Calculated properties

formula & space group & case & method & remark & result \\
\hline
monoclinic Ba$_{2}$USbSe$_{6}$ & P2$_{1}$/c, no. 14 & - & r²SCAN+rVV10 & - & energy above the convex hull 20 meV/atom; cohesive energy (E$_{coh}$) 4.48 eV/atom; mass per unit volume 6.04 g/cc; formation energy with SOC -1.539 eV/atom \\
monoclinic LiScSi$_{2}$O$_{6}$ & P2$_{1}$/c, no. 14 & - & DFT-r2SCAN & - & formation energy -3.2 eV/atom \\
BaMg9Al3 & C2/m & Ag substituting for Mg (10-fold site), 1 in 36 & r²SCAN+SOC & doubtful: it includes the strain energy of another functional's geometry & substitution energy -0.5 eV \\
rhombohedral GaGeTe & R$\bar{3}$m, no. 166 & - & r²SCAN and r²SCAN+rVV10 & - & static dielectric constant ε$_{0}$ 12 \\
orthorhombic MgSb & Pbca, no. 61 & temperature: 300 K & r²SCAN+rVV10 & - & upper cut-off frequency enclosing 50% of the integrated spectral thermal conductivity κ(ω) for 100 nm grains 41 cm^-1; upper cut-off frequency enclosing 90% of the integrated spectral thermal conductivity κ(ω) for 100 nm grains 94 cm^-1 \\
rhombohedral Mg$_{2}$AlSbO$_{6}$ & R3, no. 146 & - & DFT-r2SCAN & - & hole effective mass m$_{h}$* in the (001) plane 4.0 m_0; m$_{h}$* along c 3.0 m_0 \\
LiPuO2(AsO4) & P-1 & - & DFT-r2SCAN & - & average partial charge on lithium by Bader partitioning 0.92 e; average partial charge on plutonium by Bader partitioning 2.79 e; average partial charge on arsenic by Bader partitioning 2.85 e; average partial charge on oxygen by Bader partitioning -1.09 e \\
orthorhombic GdCoH$_{3}$ & Cmcm, no. 63 & - & DFT-r2SCAN & - & energy above the convex hull 31 meV/atom; cohesive energy (E$_{coh}$) 3.66 eV/atom; mass per unit volume 7.54 g/cc \\